1. Zr5InPb3 (space group No. 193): r2SCAN (remark: without LO-TO splitting) highest phonon wavenumber at q = 0 (without LO–TO splitting) 230 cm^-1